[r2SCAN+SOC] In3Na3SeS5 in P31m, at 2 GPa: calculated minimum direct band gap = 2.607 eV